DFT results

We ran DFT-PBEsol on cubic Ga₃Sc [Fm3̄m] and found that its unit-cell volume (Z = 4) is 286.6 Å³.
When tetragonal Ag₂MgZn₂ [P4/mbm] is calculated with DFT (r2SCAN), the unit-cell volume (Z = 2) is 168.9 Å³ and the volume per atom is 16.89 Å³.
When cubic Fe₄MnSc [F4̄3m] is calculated with MACE-MPA-0 (machine-learned potential), the unit-cell volume is 323.8 Å³, the number of formula units Z is 4 and the volume per atom is 13.49 Å³.
We ran DFT (r2SCAN) on orthorhombic tantala [Pmm2] and found that its unit-cell volume is 174.5 Å³, its number of formula units Z is 2 and its volume per atom is 12.46 Å³.
We ran vdW-DF-cx on tetragonal Ti₂WZr [P4/mmm] and found that its unit-cell volume is 70.66 Å³, its number of formula units Z is 1 and its volume per atom is 17.66 Å³.
When orthorhombic Ge₂SSe [Pmc2₁] is calculated with r2SCAN+D4, the unit-cell volume is 181.0 Å³, the number of formula units Z is 2 and the volume per atom is 22.62 Å³.
When Sc5As4Te [Immm] is calculated with PET-OMat-S (machine-learned potential), the unit-cell volume is 432.7 Å³, the number of formula units Z is 2 and the volume per atom is 21.63 Å³.
When rhombohedral F₆KU [R3̄] is calculated with DFT-PBEsol, the unit-cell volume (hexagonal axes) is 403.7 Å³, the number of atoms in the cell is 24 and the volume per atom is 16.82 Å³.
When TaMo [R-3m] is calculated with DFT (r2SCAN), the unit-cell volume (hexagonal axes, 24 atoms) is 401.2 Å³ and the volume per atom is 16.72 Å³.
We ran PET-OMat-S (machine-learned potential) on tetragonal C₂Cr₅ScSn₂ [I4/mmm] and found that its unit-cell volume is 273.8 Å³ and its number of atoms in the cell is 20.
We ran DFT (LDA) on CrNbSe4 [P-6m2] (remark: doubtful) and found that its unit-cell volume is 115.9 Å³ and its number of formula units Z is 1.
When orthorhombic Bi₃InO₇ [C222₁] is calculated with r2SCAN+rVV10, the unit-cell volume (44 atoms) is 628.8 Å³.